Computed values

compound	space group	functional	result
Cs3AuPbGe3	P21/m	r²SCAN+rVV10	cell volume 595.0 Å³; number of atoms in the cell 16
Rb2NaUSe4	P2/m	r²SCAN+rVV10	cell volume 245.7 Å³; number of formula units Z 1
NbWB3	Cmcm	r²SCAN	cell volume 193.2 Å³; number of formula units Z 4
K2NaZn3P3	P-6m2	HSE	cell volume 210.8 Å³; number of atoms in the cell 9
AlInP2	P-4m2	CHGNet 0.3.0 (machine-learned potential)	cell volume 92.15 Å³; number of formula units Z 1
In3Ga3Al2P8	C2	GFN1-xTB (tight binding)	cell volume 745.2 Å³; number of atoms in the cell 32
In3GaAsBi3	R3m	BLYP	cell volume (hexagonal axes, 24 atoms) 922.7 Å³
TaSSe	P-6m2	rev-vdW-DF2	cell volume (Z = 2) 125.0 Å³; volume per atom 20.83 Å³
Ca3MgO	Pm-3m	r²SCAN	cell volume (5 atoms) 122.0 Å³; volume per atom 24.39 Å³
B2 cobalt aluminide	Pm-3m	GGA-PBE	cell volume (2 atoms) 23.32 Å³; volume per atom 11.66 Å³
HfWV2O8	P2	PET-OMat-S (machine-learned potential)	cell volume (Z = 1) 155.6 Å³
Fe3Ge	Pm-3n	PET-OMat-S (machine-learned potential)	cell volume 96.30 Å³; number of formula units Z 2; volume per atom 12.04 Å³
TbCuAs2	P4/nmm	GGA-PBE	cell volume (Z = 2) 152.1 Å³
beta-Y2Si2O7	C2/m	MACE-MPA-0 (machine-learned potential)	cell volume 296.0 Å³; number of formula units Z 2; volume per atom 13.45 Å³
SrCaCu2O4	I4/mmm	PW91	cell volume 206.1 Å³; number of formula units Z 2
ZrVC2	R-3m	GGA-PBE	cell volume (hexagonal axes) 130.6 Å³; number of formula units Z 3